| compound | symmetry | system | theory | result |
|---|---|---|---|---|
| ScAgBaS3 | P21/m | valence-band holes | HSE06+SOC | thermoelectric power at room temperature and a carrier density of 1e+18 cm⁻³ 501 uV/K; thermoelectric power at room temperature and a carrier density of 1e+19 cm⁻³ 306 uV/K; thermoelectric power at room temperature and a carrier density of 1e+20 cm⁻³ 135 uV/K; thermoelectric power at room temperature and a carrier density of 1e+21 cm⁻³ 26 uV/K |
| NaLa2C3O9F | P-6m2 | valence-band holes | r2SCAN+SOC | thermoelectric power at room temperature and a carrier density of 1e+18 cm⁻³ 612 uV/K; thermoelectric power at room temperature and a carrier density of 1e+19 cm⁻³ 413 uV/K; thermoelectric power at room temperature and a carrier density of 1e+20 cm⁻³ 216 uV/K; thermoelectric power at room temperature and a carrier density of 1e+21 cm⁻³ 46 uV/K |
| Mg4Nb2O9 | P-3c1 | electrons | HSE06+SOC | thermoelectric power at room temperature and a carrier density of 1e+18 cm⁻³ -547 uV/K |
| Hf2Y2O5Se2 | I4/mmm | valence-band holes | r2SCAN+SOC | thermoelectric power at room temperature and a carrier density of 1e+18 cm⁻³ 470 uV/K; thermoelectric power at room temperature and a carrier density of 1e+19 cm⁻³ 272 uV/K; thermoelectric power at room temperature and a carrier density of 1e+20 cm⁻³ 85 uV/K; thermoelectric power at room temperature and a carrier density of 1e+21 cm⁻³ 20 uV/K |
| Ba2CaWN4 | Fddd | holes | HSE06+SOC | thermoelectric power at room temperature and a carrier density of 1e+18 cm⁻³ 593 uV/K; thermoelectric power at room temperature and a carrier density of 1e+19 cm⁻³ 396 uV/K; thermoelectric power at room temperature and a carrier density of 1e+20 cm⁻³ 208 uV/K; thermoelectric power at room temperature and a carrier density of 1e+21 cm⁻³ 62 uV/K |
| BaCuN | C2/c | holes | HSE06+SOC | thermoelectric power at room temperature and a carrier density of 1e+18 cm⁻³ 494 uV/K; thermoelectric power at room temperature and a carrier density of 1e+19 cm⁻³ 303 uV/K; thermoelectric power at room temperature and a carrier density of 1e+20 cm⁻³ 146 uV/K; thermoelectric power at room temperature and a carrier density of 1e+21 cm⁻³ 48 uV/K |
| MgGa2SnAs4 | I-42m | electrons | HSE06+SOC | thermoelectric power at room temperature and a carrier density of 1e+18 cm⁻³ -177 uV/K; thermoelectric power at room temperature and a carrier density of 1e+19 cm⁻³ -56 uV/K; thermoelectric power at room temperature and a carrier density of 1e+20 cm⁻³ -48 uV/K |
| Tl4V2O7 | P-3m1 | holes | r2SCAN+SOC | thermoelectric power at room temperature and a carrier density of 1e+18 cm⁻³ 448 uV/K; thermoelectric power at room temperature and a carrier density of 1e+19 cm⁻³ 255 uV/K; thermoelectric power at room temperature and a carrier density of 1e+20 cm⁻³ 98 uV/K; thermoelectric power at room temperature and a carrier density of 1e+21 cm⁻³ 74 uV/K |